* Fe5Si (space group C2/m): r²SCAN total magnetic moment per formula unit 12.44 μB
* orthorhombic thulium nickel germanide Tm6Ni2Ge (space group #71): r²SCAN (remark: 4f moments left out; the magnetic order is undecided) total spin moment 0.12 μB/formula unit
* monoclinic Fe-Ru-Co-Pt compound FeRu2Co2Pt4 (space group #8): r²SCAN (remark: another spin order may be lower) total spin moment 10.61 μB per formula unit
* LuPaPt2 (space group Pmmn): r²SCAN total magnetic moment 0.00 μB per formula unit
* rhombohedral magnesium manganese oxide MgMnO2 (space group #160): PBE (remark: another spin order may be lower) net magnetisation per formula unit 5.0 μB
* cubic Mn-Zn compound MnZn3 (space group #221): LDA (remark: not the ground state) net magnetic moment 2.17 μB per formula unit
* anti-CdCl2-type yttrium hypocarbide: BLYP total magnetic moment per formula unit 0.28 μB
* tetragonal Be2SiON2 (space group #119): HSE06 net moment per formula unit 0.00 μB
* GdRu2SiC (space group Cmcm): r²SCAN magnetic moment per formula unit 0.00 μB
* monoclinic potassium iron oxide K2Fe2O5 (space group #12): r2SCAN+U total magnetic moment 0.00 μB/formula unit
* rhombohedral iron aluminum oxide FeAlO3 (space group #155): r²SCAN (remark: not the ground state) total spin moment per formula unit 5.0 μB
* hexagonal Sr-Ca-Hg compound SrCaHg6 (space group #187): r²SCAN net magnetic moment 0.00 μB per formula unit